| Compound | Space group | Functional | Result |
|---|---|---|---|
| AuHf<sub>2</sub>NTi | P4/mmm | r²SCAN | interband contribution to ε<sub>2</sub> at 0.5 eV 21; interband contribution to ε<sub>2</sub> at 0.75 eV 18; interband contribution to ε<sub>2</sub> at 1 eV 22; interband contribution to ε<sub>2</sub> at 1.25 eV 23; interband contribution to ε<sub>2</sub> at 1.5 eV 26; interband contribution to ε<sub>2</sub> at 2 eV 20 |
| As<sub>3</sub>Bi<sub>4</sub> | R-3m | r²SCAN+rVV10 | interband contribution to ε<sub>2</sub> at 3 eV 5.4; interband contribution to ε<sub>2</sub> at 5 eV 2.1 |
| AgRu<sub>5</sub>Y<sub>6</sub> | Immm | r²SCAN | interband contribution to ε<sub>2</sub> at 0.5 eV 51; interband contribution to ε<sub>2</sub> at 0.75 eV 38; interband contribution to ε<sub>2</sub> at 1 eV 30; interband contribution to ε<sub>2</sub> at 1.25 eV 22; interband contribution to ε<sub>2</sub> at 1.5 eV 19; interband contribution to ε<sub>2</sub> at 2 eV 12 |
| GaPr<sub>2</sub> | Pnma | r²SCAN | interband contribution to ε<sub>2</sub> at 0.5 eV 48; interband contribution to ε<sub>2</sub> at 0.75 eV 42; interband contribution to ε<sub>2</sub> at 1 eV 44; interband contribution to ε<sub>2</sub> at 1.25 eV 32; interband contribution to ε<sub>2</sub> at 1.5 eV 28; interband contribution to ε<sub>2</sub> at 2 eV 24 |
| MoNb<sub>6</sub>Rh | I4/mmm | r²SCAN | interband contribution to ε<sub>2</sub> at 0.5 eV 91; interband contribution to ε<sub>2</sub> at 0.75 eV 69; interband contribution to ε<sub>2</sub> at 1 eV 61; interband contribution to ε<sub>2</sub> at 1.25 eV 45; interband contribution to ε<sub>2</sub> at 1.5 eV 39; interband contribution to ε<sub>2</sub> at 2 eV 28 |
| AlBaIrZn<sub>2</sub> | P4/mmm | r²SCAN | interband contribution to ε<sub>2</sub> at 3 eV 16; interband contribution to ε<sub>2</sub> at 5 eV 7.9 |
| Ag<sub>8</sub>Mg<sub>2</sub>Sc | C2/m | r²SCAN | interband contribution to ε<sub>2</sub> at 0.5 eV 69; interband contribution to ε<sub>2</sub> at 0.75 eV 54; interband contribution to ε<sub>2</sub> at 1 eV 47; interband contribution to ε<sub>2</sub> at 1.25 eV 42; interband contribution to ε<sub>2</sub> at 1.5 eV 30; interband contribution to ε<sub>2</sub> at 2 eV 17 |
| GeNi<sub>9</sub>Ta<sub>2</sub> | P4/mmm | r²SCAN | interband contribution to ε<sub>2</sub> at 0.5 eV 21; interband contribution to ε<sub>2</sub> at 0.75 eV 38; interband contribution to ε<sub>2</sub> at 1 eV 41; interband contribution to ε<sub>2</sub> at 1.25 eV 49; interband contribution to ε<sub>2</sub> at 1.5 eV 55; interband contribution to ε<sub>2</sub> at 2 eV 31 |
| hexagonal tricopper phosphide | - | r²SCAN | interband contribution to ε<sub>2</sub> at 3 eV 17; interband contribution to ε<sub>2</sub> at 5 eV 7.8 |
| Au<sub>4</sub>Sc<sub>2</sub>Zn<sub>2</sub>Zr | Amm2 | r²SCAN | interband contribution to ε<sub>2</sub> at 3 eV 11; interband contribution to ε<sub>2</sub> at 5 eV 8.6 |
| GaNV<sub>3</sub> | Pm-3m | r²SCAN | interband contribution to ε<sub>2</sub> at 0.5 eV 73; interband contribution to ε<sub>2</sub> at 0.75 eV 42; interband contribution to ε<sub>2</sub> at 1 eV 37; interband contribution to ε<sub>2</sub> at 1.25 eV 22; interband contribution to ε<sub>2</sub> at 1.5 eV 17; interband contribution to ε<sub>2</sub> at 2 eV 21 |
| Cu3Au-type Ir<sub>3</sub>Pa | - | r²SCAN | interband contribution to ε<sub>2</sub> at 0.5 eV 6.1; interband contribution to ε<sub>2</sub> at 0.75 eV 19; interband contribution to ε<sub>2</sub> at 1 eV 43; interband contribution to ε<sub>2</sub> at 1.25 eV 41; interband contribution to ε<sub>2</sub> at 1.5 eV 26; interband contribution to ε<sub>2</sub> at 2 eV 21 |
| La3Pt8Au | R3m | r²SCAN | interband contribution to ε<sub>2</sub> at 3 eV 15; interband contribution to ε<sub>2</sub> at 5 eV 9.6 |
| Mg2Ni4Si3 | Cmce | r²SCAN | interband contribution to ε<sub>2</sub> at 3 eV 11; interband contribution to ε<sub>2</sub> at 5 eV 8.3 |
| ordered Sr<sub>2</sub>Ga<sub>0.5</sub>Al<sub>0.5</sub> | P4/mmm | r²SCAN | interband contribution to ε<sub>2</sub> at 0.5 eV 44; interband contribution to ε<sub>2</sub> at 0.75 eV 44; interband contribution to ε<sub>2</sub> at 1 eV 31; interband contribution to ε<sub>2</sub> at 1.25 eV 19; interband contribution to ε<sub>2</sub> at 1.5 eV 15; interband contribution to ε<sub>2</sub> at 2 eV 7.4 |
| V6FeRh | Cmmm | r²SCAN | interband contribution to ε<sub>2</sub> at 0.5 eV 89; interband contribution to ε<sub>2</sub> at 0.75 eV 73; interband contribution to ε<sub>2</sub> at 1 eV 60; interband contribution to ε<sub>2</sub> at 1.25 eV 51; interband contribution to ε<sub>2</sub> at 1.5 eV 50; interband contribution to ε<sub>2</sub> at 2 eV 31 |
| Hf<sub>2</sub>Nb<sub>3</sub>P<sub>2</sub> | C2/m | r²SCAN | interband contribution to ε<sub>2</sub> at 0.5 eV 56; interband contribution to ε<sub>2</sub> at 0.75 eV 47; interband contribution to ε<sub>2</sub> at 1 eV 39; interband contribution to ε<sub>2</sub> at 1.25 eV 30; interband contribution to ε<sub>2</sub> at 1.5 eV 27; interband contribution to ε<sub>2</sub> at 2 eV 23 |
| CoGa<sub>2</sub>Ru | P4/mmm | r²SCAN | interband contribution to ε<sub>2</sub> at 3 eV 9.9; interband contribution to ε<sub>2</sub> at 5 eV 5.7 |
| C15 Ir<sub>2</sub>Zr | - | r²SCAN | interband contribution to ε<sub>2</sub> at 3 eV 16; interband contribution to ε<sub>2</sub> at 5 eV 9.8 |
| La<sub>2</sub>Rh<sub>3</sub>Si | R-3m | r²SCAN | interband contribution to ε<sub>2</sub> at 0.5 eV 39; interband contribution to ε<sub>2</sub> at 0.75 eV 35; interband contribution to ε<sub>2</sub> at 1 eV 38; interband contribution to ε<sub>2</sub> at 1.25 eV 30; interband contribution to ε<sub>2</sub> at 1.5 eV 26; interband contribution to ε<sub>2</sub> at 2 eV 22 |
| MgNi<sub>6</sub>V | P4/mmm | r²SCAN | interband contribution to ε<sub>2</sub> at 0.5 eV 39; interband contribution to ε<sub>2</sub> at 0.75 eV 66; interband contribution to ε<sub>2</sub> at 1 eV 65; interband contribution to ε<sub>2</sub> at 1.25 eV 56; interband contribution to ε<sub>2</sub> at 1.5 eV 59; interband contribution to ε<sub>2</sub> at 2 eV 38 |
| BeRu<sub>2</sub>V | P4/mmm | r²SCAN | interband contribution to ε<sub>2</sub> at 0.5 eV 32; interband contribution to ε<sub>2</sub> at 0.75 eV 19; interband contribution to ε<sub>2</sub> at 1 eV 22; interband contribution to ε<sub>2</sub> at 1.25 eV 28; interband contribution to ε<sub>2</sub> at 1.5 eV 33; interband contribution to ε<sub>2</sub> at 2 eV 37 |
| C<sub>2</sub>InNb<sub>4</sub>Zn | P-6m2 | r²SCAN | interband contribution to ε<sub>2</sub> at 3 eV 18; interband contribution to ε<sub>2</sub> at 5 eV 11 |